Calculated properties

We ran r2SCAN, at 300 K with vibrations on Zr6Fe16Si7 (I4/mmm) and found that its volume at 300 K with vibrations by r2SCAN is 13.78 Å³ per atom.

We ran r2SCAN, at 300 K with vibrations on beta-Al2TiO5 (Cmcm) and found that its volume at 300 K with vibrations by r2SCAN is 10.27 Å³ per atom.

When Ir$_3$Ni$_7$ (C2/m) is calculated with r2SCAN, at 300 K with vibrations, the volume at 300 K with vibrations by r2SCAN is 11.97 Å³ per atom.